At the r²SCAN level, Er2GaS (Cmcm) shows a volume of the unit cell of 343.8 Å³ and a number of atoms in the cell of 16.